Simulation summary

Na2O2 (disodium peroxide) [#148]
functional: r2SCAN+rVV10
net magnetic moment per f.u.: 0.00 μB

LaBe2Al [#160]
functional: r²SCAN
net magnetic moment per f.u.: 0.21 μB

RhVO4 [P2/c]
functional: r2SCAN+U
net magnetic moment per f.u.: 0.00 μB

Ba3Ni2O7 [#139]
functional: r²SCAN
remark: the magnetic order is undecided
net magnetic moment per f.u.: 1.47 μB

Tc3Co4Ge [I4/mmm]
functional: r²SCAN
net magnetic moment per f.u.: 0.00 μB

Pd3Co [#194]
functional: GGA-PBEsol
net magnetic moment per f.u.: 3.13 μB

La2Nb3Si4 [#62]
functional: r²SCAN
net magnetic moment per f.u.: 0.00 μB

MgNb2O6 [P42/mnm]
functional: r²SCAN
net magnetic moment per f.u.: 0.00 μB

Ni3GaB [#221]
functional: r²SCAN
net magnetic moment per f.u.: 0.00 μB

MoAg8 [#139]
functional: r²SCAN
remark: another spin order may be lower
net magnetic moment per f.u.: 3.95 μB

PrN [Fm-3m]
functional: LDA+SOC
remark: other calculations of this phase find no net moment
net magnetic moment per f.u.: 1.78 μB

Sr32RhSn16 [#107]
functional: r²SCAN
remark: the magnetic order is undecided
net magnetic moment per f.u.: 1.00 μB

Pu2InSi [P4/mmm]
functional: HSE
remark: not the ground state; doubtful: it relaxed to a cell whose proportions differ from the given one's by over 8%
net magnetic moment per f.u.: 0.00 μB

Tl6VO5 [I4mm]
functional: PBE+U
net magnetic moment per f.u.: 0.00 μB

ZrTeI [P3m1]
functional: vdW-DF3-opt2
net magnetic moment per f.u.: 0.00 μB

SrSeO4 [I41/a]
functional: r²SCAN
net magnetic moment per f.u.: 0.00 μB